r2SCAN+rVV10 gives CuMnInTe₃ (Cm) an energy separation to the next valence band of the same spin of 0.04 eV.
DFT-r2SCAN gives Ni₃Pt₄In (Pmma) a D(EF) of 0.66 per eV per atom.
DFT-r2SCAN gives Y₃Sc₂Cu₃ (Immm) a Re εr at 633 nm wavelength of -3.8 and an absorptive part ε2 of the complex permittivity for 633 nm light of 11.
r2SCAN+rVV10 shifted to the HSE06 gap predicts that KCuP₂Se₅ (P2₁/c) has a computed onset energy in excess of the band gap Eg of 0.05 eV, a lowest photon energy with direct absorption coefficient α_dir ≥ 10 μm⁻¹ of 3.01 eV, an α_dir(589 nm) of 0.00 per μm and a limiting efficiency of a 0.5-micrometre-thick solar cell based on the direct absorption spectrum of 14.5 %.
DFT-r2SCAN gives La₂CoB₁₀ (Pbam) an interband ε2 at 3 eV of 10 and an interband ε2 at 5 eV of 7.7.
r2SCAN+rVV10 predicts that Sr₆SbP₂I₃ (C2/m) has a volume per atom of 35.9 A^3/atom.
r2SCAN+U predicts that LaCrWO₆ (P-31c) has a ΔHf of -2.80 eV atom⁻¹.
DFT-r2SCAN gives IrPtSi4 (I41/amd) a ΔHf of -0.53 eV atom⁻¹.